First-principles data

Compound  Symmetry  Case  Theory  Remark  Result
YSc$_{4}$Al$_{2}$  R-3m, rhombohedral  -  r2SCAN  -  ε$_{2}$^inter(3 eV) 12; ε$_{2}$^inter(5 eV) 6.0
ZnInGeAs$_{3}$  Cm, monoclinic  Bi substitutional on Zn, 1 out of 6  optPBE-vdW  doubtful: it includes the strain energy of another functional's geometry  energy of substitution 1.7 eV
lanthanum oxyiodide  P4/nmm, tetragonal  -  HSE06+D3  -  net magnetization 0.0 Bohr magnetons per atom
Sc$_{4}$ZrRh  C2/m, monoclinic  -  r2SCAN  -  bulk modulus 75 GPa
Sc$_{2}$AuAl  P4/mmm, tetragonal  -  r2SCAN  -  heat of formation -0.7 eV atom⁻¹
lanthanum lutetium oxide (100)/NaInS$_{2}$(10-14) interface  -  -  r2SCAN+rVV10  -  interfacial work of separation 0.860 J m-2; minimum distance across the interface d$_{min}$ 2.15 Å; interface dipole -0.338 eV
BaGa2Te4  P4/nbm  -  PBEsol  -  elastic constant C$_{33}$ 57.90 GPa; elastic constant C$_{44}$ 13.12 GPa; VRH Poisson's ratio 0.266; polycrystalline longitudinal elastic wave velocity v$_{l}$ 2.768 km s⁻¹; shear sound speed (polycrystalline) 1.564 km s⁻¹; elastic-constant Debye temperature T$_{D}$ 160.5 K
TiSnS$_{3}$  Pnma, orthorhombic  -  r2SCAN + SOC  The undoped crystal's own electrons and holes change the coefficient by 10 μV/K or more up to 10¹⁹ per cm³ at 600 K and up to 10²⁰ at 900 K, and the second set's often at heavier doping and lower temperature too. Those values hang on the gap, and on giving electrons and holes the same relaxation time. r2SCAN usually makes a gap too narrow. HSE06 gives these bands a gap of 0.82 eV  intrinsic Seebeck coefficient along the c axis at 300 K 627 μV K⁻¹; intrinsic Seebeck coefficient along the c axis at 600 K 394 μV K⁻¹; intrinsic Seebeck coefficient along the c axis at 900 K 296 μV K⁻¹